Calculated properties

crystal; symmetry; theory; unscreened Drude plasma frequency ħω_p [eV]; unscreened plasma energy (minimum over polarisation directions) [eV]; lowest-energy plasmon [eV]; localised surface plasmon Q factor (−ε1/ε2) for 633 nm light; absorptance averaged over the solar spectrum in the opaque limit [%]; T_lum (film thickness 10 nm) [%]
Sc4PSe3; Cmmm; r²SCAN; 3.68; 3.26; 18.21; 0.04; 54; 69